Calculated properties

* Ba4Pd3Zn [#25]: r2SCAN stiffness coefficient c44 11.2 GPa, stiffness coefficient c55 12.7 GPa, stiffness coefficient c66 14.3 GPa
* ordered Cs0.2Rb0.8I [#166]: r2SCAN+rVV10 stiffness coefficient c11 19.7 GPa, stiffness coefficient c12 6.4 GPa, stiffness coefficient c13 10.7 GPa, stiffness coefficient c33 15.9 GPa, stiffness coefficient c44 10.9 GPa, stiffness coefficient c14 5.9 GPa
* CoMnO4 [#12]: r2SCAN+U+rVV10 stiffness coefficient c46 -48.0 GPa
* potassium tricyanomethide (KC4N3) [#2]: r2SCAN stiffness coefficient c44 6.6 GPa, stiffness coefficient c55 3.3 GPa, stiffness coefficient c66 2.7 GPa, stiffness coefficient c14 -0.2 GPa, stiffness coefficient c15 -0.9 GPa, stiffness coefficient c16 0.4 GPa
* Mg2InIrO6 [#146]: r2SCAN and HSE06 stiffness coefficient c15 -1.6 GPa
* C18H24K2O8S2 [#2]: r2SCAN+rVV10 stiffness coefficient c11 23.4 GPa, stiffness coefficient c12 9.6 GPa, stiffness coefficient c13 8.7 GPa, stiffness coefficient c22 34.4 GPa, stiffness coefficient c23 18.2 GPa, stiffness coefficient c33 40.6 GPa
* CsVOCl4 [#5]: r2SCAN+rVV10 stiffness coefficient c46 -0.4 GPa
* Sc3Ga4Al2 [#12]: r2SCAN stiffness coefficient c44 76.4 GPa, stiffness coefficient c55 49.3 GPa, stiffness coefficient c66 74.2 GPa, stiffness coefficient c15 -10.3 GPa, stiffness coefficient c25 -2.1 GPa, stiffness coefficient c35 -22.3 GPa
* K3CuP2S7 [P21/c]: r2SCAN+rVV10 stiffness coefficient c44 7.1 GPa, stiffness coefficient c55 8.9 GPa, stiffness coefficient c66 1.4 GPa, stiffness coefficient c15 -2.7 GPa, stiffness coefficient c25 0.3 GPa, stiffness coefficient c35 0.0 GPa
* Ca4Cu4Si3 [#63]: r2SCAN stiffness coefficient c11 143 GPa, stiffness coefficient c12 34.9 GPa, stiffness coefficient c13 40.7 GPa, stiffness coefficient c22 94.5 GPa, stiffness coefficient c23 47.2 GPa, stiffness coefficient c33 126 GPa
* Cu3GeO4 [Cm]: r2SCAN stiffness coefficient c11 98.4 GPa, stiffness coefficient c12 67.7 GPa, stiffness coefficient c13 82.6 GPa, stiffness coefficient c22 275 GPa, stiffness coefficient c23 112 GPa, stiffness coefficient c33 150 GPa
* Ni2ZnP [#62]: r2SCAN stiffness coefficient c11 191 GPa, stiffness coefficient c12 140 GPa, stiffness coefficient c13 131 GPa, stiffness coefficient c22 333 GPa, stiffness coefficient c23 128 GPa, stiffness coefficient c33 194 GPa
* MnIn2TeO8 [Cmmm]: r2SCAN+U stiffness coefficient c11 471 GPa, stiffness coefficient c12 31.6 GPa, stiffness coefficient c13 164 GPa, stiffness coefficient c22 263 GPa, stiffness coefficient c23 87.5 GPa, stiffness coefficient c33 391 GPa
* La3Ga8 [#71]: r2SCAN stiffness coefficient c11 142 GPa, stiffness coefficient c12 45.8 GPa, stiffness coefficient c13 47.2 GPa, stiffness coefficient c22 100 GPa, stiffness coefficient c23 45.6 GPa, stiffness coefficient c33 153 GPa
* TlBe2(BO3)F2 [#155]: r2SCAN stiffness coefficient c11 229 GPa, stiffness coefficient c12 67.4 GPa, stiffness coefficient c13 26.8 GPa, stiffness coefficient c33 38.4 GPa, stiffness coefficient c44 19.4 GPa, stiffness coefficient c14 8.6 GPa
* C20H10O18Sm2 [#2]: r2SCAN+rVV10 stiffness coefficient c44 24.4 GPa, stiffness coefficient c55 24.6 GPa, stiffness coefficient c66 41.4 GPa, stiffness coefficient c14 -6.5 GPa, stiffness coefficient c15 18.3 GPa, stiffness coefficient c16 -4.5 GPa
* B2 ZrOs: r2SCAN stiffness coefficient c11 398 GPa, stiffness coefficient c12 130 GPa, stiffness coefficient c44 96.9 GPa
* SiP [P-3m1]: r2SCAN+rVV10 stiffness coefficient c11 182 GPa, stiffness coefficient c12 34.5 GPa, stiffness coefficient c13 11.9 GPa, stiffness coefficient c33 26.0 GPa, stiffness coefficient c44 7.4 GPa, stiffness coefficient c14 -4.5 GPa
* La4SbAsSe2 [#10]: r2SCAN+rVV10 stiffness coefficient c44 57.6 GPa, stiffness coefficient c55 56.8 GPa, stiffness coefficient c66 41.0 GPa, stiffness coefficient c15 -24.5 GPa, stiffness coefficient c25 22.9 GPa, stiffness coefficient c35 -0.2 GPa
* Ca9Y3Co4O24 [#1]: r2SCAN+U stiffness coefficient c45 -5.0 GPa, stiffness coefficient c46 -4.5 GPa, stiffness coefficient c56 -3.9 GPa
* Sc2MgPt4In [P4/mmm]: r2SCAN stiffness coefficient c11 227 GPa, stiffness coefficient c12 73.6 GPa, stiffness coefficient c13 154 GPa, stiffness coefficient c33 124 GPa, stiffness coefficient c44 68.0 GPa, stiffness coefficient c66 9.5 GPa
* Li5Tl2 [#166]: r2SCAN stiffness coefficient c11 57.3 GPa, stiffness coefficient c12 11.1 GPa, stiffness coefficient c13 6.8 GPa, stiffness coefficient c33 74.6 GPa, stiffness coefficient c44 14.4 GPa, stiffness coefficient c14 11.8 GPa
* La2Y3In4 [#14]: r2SCAN stiffness coefficient c44 34.4 GPa, stiffness coefficient c55 37.6 GPa, stiffness coefficient c66 38.2 GPa, stiffness coefficient c15 -4.3 GPa, stiffness coefficient c25 -2.3 GPa, stiffness coefficient c35 -1.3 GPa
* CaCeReH6 [#216]: r2SCAN stiffness coefficient c11 153 GPa, stiffness coefficient c12 33.4 GPa, stiffness coefficient c44 33.7 GPa